Task: estimate the r2SCAN result for B4AsP3 in I-42m.
Answer: magnetic moment per formula unit 0.00 μB

Task: estimate the r2SCAN result for ThCo3Cu2 in P6/mmm (remark: the magnetic order is undecided).
Answer: magnetic moment per formula unit 3.52 μB

Task: estimate the PBE result for NdNiPdAl3 in P63/mmc (remark: another spin order may be lower).
Answer: magnetic moment per formula unit 3.35 μB

Task: estimate the r2SCAN result for wurtzite ZnO in P63mc.
Answer: magnetic moment per formula unit 0.00 μB

Task: estimate the r2SCAN result for Ni7B in C2/m (remark: the magnetic order is undecided).
Answer: magnetic moment per formula unit 3.05 μB

Q: What does HSE06 give for LiFeSn2O6 in R3 (remark: another spin order may be lower)?
A: The magnetic moment per formula unit is 5.0 μB.

Q: What does PBEsol give for Co5Pd4Ni in P3m1 (remark: doubtful; another spin order may be lower)?
A: The magnetic moment per formula unit is 10.86 μB.

Q: What does HSE06 give for CaSnGeO5 in C2/c?
A: The magnetic moment per formula unit is 0.00 μB.

Q: What does HSEsol give for MgAl2Sb2Te in Imm2?
A: The magnetic moment per formula unit is 0.00 μB.

Task: estimate the PBE result for MgAgSn in F-43m.
Answer: magnetic moment per formula unit 0.00 μB

Q: What does r2SCAN give for Pb2BiVO6 in Cmc21?
A: The magnetic moment per formula unit is 0.00 μB.

Q: What does PBEsol+SOC give for Ca2LaRuO6 in P-1 (remark: other calculations of this phase find no net moment)?
A: The magnetic moment per formula unit is 2.98 μB.

Q: What does LAK give for beta-ZnP2 in P21/c?
A: The magnetic moment per formula unit is 0.00 μB.

Task: estimate the r2SCAN+rVV10 result for Hg3Cd2 in Fdd2.
Answer: magnetic moment per formula unit 0.00 μB

Task: estimate the r2SCAN result for Rh3In7 in Im-3m.
Answer: magnetic moment per formula unit 0.00 μB

Q: What does r2SCAN give for NiRhGe2 in P21/m?
A: The magnetic moment per formula unit is 0.00 μB.